At the PBE force theorem, Monte Carlo level, MnH2 (I4/mmm, #139) (transition: Curie) shows a T_C (magnetic force theorem) of 1080 K.